formula, space group, method, result
La₂CePN₅, "P4/ncc, No. 130", r2SCAN meta-GGA, ρ_calc 6.67 g/cm³; crystal binding energy relative to isolated atoms 5.82 eV/atom
Ni₂ZnIn, "Fm3̄m, No. 225", DFT (PBEsol), ρ_calc 9.34 g/cm³; ΔE vs. competing phases 69 meV per atom; electronic density of states at the Fermi level N(EF) 0.52 per eV per atom
La₃YO₆, "P3̄m1, No. 164", r2SCAN meta-GGA, ρ_calc 6.34 g/cm³; ΔE vs. competing phases 36 meV per atom; crystal binding energy relative to isolated atoms 6.98 eV/atom
Ta₅V, "Cmmm, No. 65", r2SCAN meta-GGA, ρ_calc 15.1 g/cm³
Mg2Hg4TeSe5, Cm, HSE06 hybrid DFT, ρ_calc 6.460 g/cm³; nearest-neighbor distance averaged over all atoms 2.628 Å; cell parameter a 7.558 Å; lattice parameter b 13.07 Å; c-axis lattice parameter 7.558 Å; cell angle beta (conventional cell) 109.0 °
LaPtCuGa₂, "P4/nmm, No. 129", r2SCAN meta-GGA, ρ_calc 9.36 g/cm³
SrRh₆Sb₄, "P6̄m2, No. 187", r2SCAN meta-GGA, ρ_calc 9.76 g/cm³; ΔE vs. competing phases -13 meV per atom; crystal binding energy relative to isolated atoms 4.66 eV/atom; electronic density of states at the Fermi level N(EF) 0.53 per eV per atom
Ba₃SbBO₃, "P6₃/mmc, No. 194", r2SCAN meta-GGA, ρ_calc 4.95 g/cm³; ΔE vs. competing phases -49 meV per atom; crystal binding energy relative to isolated atoms 5.44 eV/atom